Calculated properties

compound	space group	method	result
VRhGe	P4/nmm	DFT (r2SCAN)	V-site Vzz 0.53 ×10²¹ V/m²; V quadrupolar asymmetry parameter ηQ 0.00; unsigned quadrupole coupling constant (QCC) of V 0.668 MHz; highest V NQR frequency 0.143 MHz; Rh-site Vzz -4.11 ×10²¹ V/m²; Rh quadrupolar asymmetry parameter ηQ 0.00
NiSn4	#70	DFT (r2SCAN)	Ni-site Vzz -1.30 ×10²¹ V/m²; Ni quadrupolar asymmetry parameter ηQ 0.83; unsigned quadrupole coupling constant (QCC) of Ni 5.09 MHz; highest Ni NQR frequency 2.82 MHz; Sn-site Vzz -11.0 ×10²¹ V/m²; Sn quadrupolar asymmetry parameter ηQ 0.55
La3IrIn3Ge2	#189	DFT (r2SCAN)	La-site Vzz -2.80 ×10²¹ V/m²; unsigned quadrupole coupling constant (QCC) of La 14.0 MHz; highest La NQR frequency 2.79 MHz; In-site Vzz -16.4 ×10²¹ V/m²; In quadrupolar asymmetry parameter ηQ 0.25
NaNpPo2	R-3m	r2SCAN+rVV10	Na-site Vzz -0.028 ×10²¹ V/m²; Na quadrupolar asymmetry parameter ηQ 0.00; unsigned quadrupole coupling constant (QCC) of Na 0.070 MHz; highest Na NQR frequency 0.035 MHz; Po-site Vzz 3.53 ×10²¹ V/m²; Po quadrupolar asymmetry parameter ηQ 0.00
CaLaMg2Ge2	#164	DFT (r2SCAN)	Ge-site Vzz 2.09 ×10²¹ V/m²; Ge quadrupolar asymmetry parameter ηQ 0.00; unsigned quadrupole coupling constant (QCC) of Ge 9.90 MHz; highest Ge NQR frequency 1.65 MHz
C16H14N2O	#2	r2SCAN+rVV10	O-site Vzz -14.5 ×10²¹ V/m²; O quadrupolar asymmetry parameter ηQ 0.20; unsigned quadrupole coupling constant (QCC) of O 8.99 MHz; highest O NQR frequency 2.68 MHz
CsPbBrCl2	#127	r2SCAN+rVV10	Cs-site Vzz 5.61 ×10²¹ V/m²; Cs quadrupolar asymmetry parameter ηQ 0.61; unsigned quadrupole coupling constant (QCC) of Cs 0.466 MHz; highest Cs NQR frequency 0.096 MHz; Pb-site Vzz 0.48 ×10²¹ V/m²; Pb quadrupolar asymmetry parameter ηQ 0.00
Ti4Mo2Al3C3	#15	DFT (r2SCAN)	Mo-site Vzz 2.00 ×10²¹ V/m²; Mo quadrupolar asymmetry parameter ηQ 0.39; unsigned quadrupole coupling constant (QCC) of Mo 1.06 MHz; highest Mo NQR frequency 0.310 MHz
Eu3In2O7	#36	DFT (r2SCAN)	In-site Vzz 2.48 ×10²¹ V/m²; In quadrupolar asymmetry parameter ηQ 0.51; unsigned quadrupole coupling constant (QCC) of In 46.2 MHz; highest In NQR frequency 7.54 MHz
ordered Sc0.5Al0.5N	#26	DFT (r2SCAN)	Sc-site Vzz 2.90 ×10²¹ V/m²; Sc quadrupolar asymmetry parameter ηQ 0.96; unsigned quadrupole coupling constant (QCC) of Sc 15.4 MHz; highest Sc NQR frequency 2.98 MHz; Al-site Vzz 0.73 ×10²¹ V/m²; Al quadrupolar asymmetry parameter ηQ 0.89
YNi2Al	P63/mmc	DFT (r2SCAN)	Y-site Vzz -7.77 ×10²¹ V/m²; Y quadrupolar asymmetry parameter ηQ 0.00; Ni-site Vzz 2.87 ×10²¹ V/m²; Ni quadrupolar asymmetry parameter ηQ 0.00; unsigned quadrupole coupling constant (QCC) of Ni 11.3 MHz; highest Ni NQR frequency 5.63 MHz
Sr3Rh2P	#167	DFT (r2SCAN)	P-site Vzz -5.93 ×10²¹ V/m²; P quadrupolar asymmetry parameter ηQ 0.00
ordered Hg0.5Zn0.5NiF4	#65	r2SCAN+U	Zn-site Vzz 2.35 ×10²¹ V/m²; Zn quadrupolar asymmetry parameter ηQ 0.63; unsigned quadrupole coupling constant (QCC) of Zn 6.93 MHz; highest Zn NQR frequency 1.95 MHz; Ni-site Vzz -2.73 ×10²¹ V/m²
Ba2Pd5B4	C2/m	DFT (r2SCAN)	Ba-site Vzz -4.88 ×10²¹ V/m²; Ba quadrupolar asymmetry parameter ηQ 0.19; unsigned quadrupole coupling constant (QCC) of Ba 27.9 MHz; highest Ba NQR frequency 14.0 MHz
Hf6CN	#163	DFT (r2SCAN)	N-site Vzz -0.14 ×10²¹ V/m²; N quadrupolar asymmetry parameter ηQ 0.00; unsigned quadrupole coupling constant (QCC) of N 0.067 MHz; highest N NQR frequency 0.050 MHz
Ag4SnF10	#87	DFT (r2SCAN)	Ag-site Vzz -10.9 ×10²¹ V/m²; Ag quadrupolar asymmetry parameter ηQ 0.34; Sn-site Vzz -0.15 ×10²¹ V/m²; Sn quadrupolar asymmetry parameter ηQ 0.00
RbSrTiCl6	Cc	r2SCAN+U+rVV10	Rb-site Vzz 2.37 ×10²¹ V/m²; Rb quadrupolar asymmetry parameter ηQ 0.11; unsigned quadrupole coupling constant (QCC) of Rb 7.66 MHz; highest Rb NQR frequency 3.84 MHz; Sr-site Vzz 2.80 ×10²¹ V/m²; Sr quadrupolar asymmetry parameter ηQ 0.39
CsAg2MnCl6	P-1	r2SCAN+U+rVV10	Mn-site Vzz 2.25 ×10²¹ V/m²; Mn quadrupolar asymmetry parameter ηQ 0.41; unsigned quadrupole coupling constant (QCC) of Mn 18.0 MHz; highest Mn NQR frequency 5.22 MHz
Zr4AgC3	#194	DFT (r2SCAN)	Ag-site Vzz -7.50 ×10²¹ V/m²; Ag quadrupolar asymmetry parameter ηQ 0.00
HfPt2Al3	#26	DFT (r2SCAN)	Hf-site Vzz 17.8 ×10²¹ V/m²; unsigned quadrupole coupling constant (QCC) of Hf 1448 MHz; highest Hf NQR frequency 309 MHz
Na3Sc2V3O12	Ia-3d	DFT (r2SCAN)	O-site Vzz 2.60 ×10²¹ V/m²; O quadrupolar asymmetry parameter ηQ 0.40; unsigned quadrupole coupling constant (QCC) of O 1.61 MHz; highest O NQR frequency 0.468 MHz
RbCrUO6	#14	r2SCAN+U	Rb-site Vzz -3.58 ×10²¹ V/m²; Rb quadrupolar asymmetry parameter ηQ 0.52; unsigned quadrupole coupling constant (QCC) of Rb 11.5 MHz; highest Rb NQR frequency 6.02 MHz; Cr-site Vzz 10.5 ×10²¹ V/m²; Cr quadrupolar asymmetry parameter ηQ 0.08
Th3Al2C2	#139	DFT (r2SCAN)	Al-site Vzz -3.28 ×10²¹ V/m²; Al quadrupolar asymmetry parameter ηQ 0.00; unsigned quadrupole coupling constant (QCC) of Al 11.6 MHz; highest Al NQR frequency 3.49 MHz; C-site Vzz 0.71 ×10²¹ V/m²; C quadrupolar asymmetry parameter ηQ 0.00
Na3AsSO3·7H2O	#4	DFT (r2SCAN)	As-site Vzz 1.92 ×10²¹ V/m²; As quadrupolar asymmetry parameter ηQ 0.19; unsigned quadrupole coupling constant (QCC) of As 14.4 MHz; highest As NQR frequency 7.25 MHz; S-site Vzz 20.9 ×10²¹ V/m²; S quadrupolar asymmetry parameter ηQ 0.02
V6CoGa	Pm-3	DFT (r2SCAN)	V-site Vzz 2.83 ×10²¹ V/m²; V quadrupolar asymmetry parameter ηQ 0.97; unsigned quadrupole coupling constant (QCC) of V 3.55 MHz; highest V NQR frequency 0.684 MHz; Co-site Vzz 0.00 ×10²¹ V/m²; Ga-site Vzz 0.00 ×10²¹ V/m²
C15 ScCo2	-	DFT (r2SCAN)	Sc-site Vzz 0.00 ×10²¹ V/m²; Co-site Vzz -4.40 ×10²¹ V/m²; Co quadrupolar asymmetry parameter ηQ 0.00; unsigned quadrupole coupling constant (QCC) of Co 44.7 MHz; highest Co NQR frequency 9.58 MHz
Sr3Sc2(SeO3)6	#167	DFT (r2SCAN)	Sr-site Vzz 4.82 ×10²¹ V/m²; Sr quadrupolar asymmetry parameter ηQ 0.66; unsigned quadrupole coupling constant (QCC) of Sr 35.6 MHz; highest Sr NQR frequency 5.71 MHz; Se-site Vzz -36.1 ×10²¹ V/m²; Se quadrupolar asymmetry parameter ηQ 0.16
Ba2MgUS6	#14	r2SCAN+rVV10	Ba-site Vzz 3.94 ×10²¹ V/m²; Ba quadrupolar asymmetry parameter ηQ 0.98; unsigned quadrupole coupling constant (QCC) of Ba 22.5 MHz; highest Ba NQR frequency 12.9 MHz; Mg-site Vzz 0.094 ×10²¹ V/m²; Mg quadrupolar asymmetry parameter ηQ 0.52
La4BiSbTe2	P2/m	r2SCAN+rVV10	Bi-site Vzz 3.44 ×10²¹ V/m²; Bi quadrupolar asymmetry parameter ηQ 0.02; unsigned quadrupole coupling constant (QCC) of Bi 35.1 MHz; highest Bi NQR frequency 5.86 MHz; Sb-site Vzz 1.54 ×10²¹ V/m²; Sb quadrupolar asymmetry parameter ηQ 0.02
Y6Ge2PS3	C2/m	DFT (r2SCAN)	Ge-site Vzz 0.55 ×10²¹ V/m²; Ge quadrupolar asymmetry parameter ηQ 0.39; unsigned quadrupole coupling constant (QCC) of Ge 2.59 MHz; highest Ge NQR frequency 0.426 MHz; P-site Vzz 0.88 ×10²¹ V/m²; P quadrupolar asymmetry parameter ηQ 0.74
Ca3SbP	#161	r2SCAN+rVV10	Ca-site Vzz -5.21 ×10²¹ V/m²; Ca quadrupolar asymmetry parameter ηQ 0.52; unsigned quadrupole coupling constant (QCC) of Ca 5.14 MHz; highest Ca NQR frequency 1.07 MHz; Sb-site Vzz 4.85 ×10²¹ V/m²; Sb quadrupolar asymmetry parameter ηQ 0.00
WPt9Cu2	#123	DFT (r2SCAN)	W-site Vzz 1.88 ×10²¹ V/m²; W quadrupolar asymmetry parameter ηQ 0.00; Cu-site Vzz 0.56 ×10²¹ V/m²; Cu quadrupolar asymmetry parameter ηQ 0.00; unsigned quadrupole coupling constant (QCC) of Cu 2.98 MHz; highest Cu NQR frequency 1.49 MHz